Computed values

Crystal; Space group; Theory; Result
ordered LaTe0.75S0.25; R-3m, #166; r²SCAN+rVV10; "Drude plasma energy ħΩ_p 2.82 eV; r.m.s. Fermi speed 4.10 ×10⁵ m/s; interconnect figure of merit ρλ 27.5 ×10⁻¹⁶ Ω m²; lowest Drude plasma frequency 2.41 eV; largest principal value of ωp 3.01 eV; resistivity–mean free path product along the best axis 25.1 ×10⁻¹⁶ Ω m²"
Cu13Ge3WS16; P-43n; DFT-r2SCAN; "Drude plasma energy ħΩ_p 1.37 eV; r.m.s. Fermi speed 2.10 ×10⁵ m/s; interconnect figure of merit ρλ 59.4 ×10⁻¹⁶ Ω m²"
Al3Cu2Hf2NiSc; Amm2, #38; DFT-r2SCAN; "Drude plasma energy ħΩ_p 3.28 eV; r.m.s. Fermi speed 3.65 ×10⁵ m/s; interconnect figure of merit ρλ 17.5 ×10⁻¹⁶ Ω m²; lowest Drude plasma frequency 2.77 eV; largest principal value of ωp 3.93 eV; resistivity–mean free path product along the best axis 12.3 ×10⁻¹⁶ Ω m²"
MgAg2Ge; P4/mmm; DFT-r2SCAN; "Drude plasma energy ħΩ_p 7.47 eV; r.m.s. Fermi speed 11.5 ×10⁵ m/s; interconnect figure of merit ρλ 10.4 ×10⁻¹⁶ Ω m²; lowest Drude plasma frequency 7.35 eV; largest principal value of ωp 7.72 eV; resistivity–mean free path product along the best axis 9.98 ×10⁻¹⁶ Ω m²"
AuFePt6; P4/mmm, #123; DFT-r2SCAN; "Drude plasma energy ħΩ_p 5.77 eV; r.m.s. Fermi speed 4.97 ×10⁵ m/s; interconnect figure of merit ρλ 8.45 ×10⁻¹⁶ Ω m²; lowest Drude plasma frequency 5.35 eV; largest principal value of ωp 5.97 eV; resistivity–mean free path product along the best axis 7.95 ×10⁻¹⁶ Ω m²"
Au2PdTe6; P-31m, #162; r²SCAN+rVV10; "Drude plasma energy ħΩ_p 6.20 eV; r.m.s. Fermi speed 8.64 ×10⁵ m/s; interconnect figure of merit ρλ 12.2 ×10⁻¹⁶ Ω m²; lowest Drude plasma frequency 5.93 eV; largest principal value of ωp 6.71 eV; resistivity–mean free path product along the best axis 10.7 ×10⁻¹⁶ Ω m²"
TaPt3; Pmmn; DFT-r2SCAN; "Drude plasma energy ħΩ_p 3.79 eV; r.m.s. Fermi speed 4.18 ×10⁵ m/s; interconnect figure of merit ρλ 16.0 ×10⁻¹⁶ Ω m²; lowest Drude plasma frequency 2.73 eV; largest principal value of ωp 4.32 eV; resistivity–mean free path product along the best axis 12.8 ×10⁻¹⁶ Ω m²"
AgNTiZr2; P4/mmm, #123; DFT-r2SCAN; "Drude plasma energy ħΩ_p 3.24 eV; r.m.s. Fermi speed 3.87 ×10⁵ m/s; interconnect figure of merit ρλ 19.4 ×10⁻¹⁶ Ω m²; lowest Drude plasma frequency 2.68 eV; largest principal value of ωp 3.48 eV; resistivity–mean free path product along the best axis 17.8 ×10⁻¹⁶ Ω m²"